{"formula": "InGa₂PBi₂", "sg": "I-4m2, No. 119", "xc": "PBEsol", "formation enthalpy [eV atom⁻¹]": 0.03}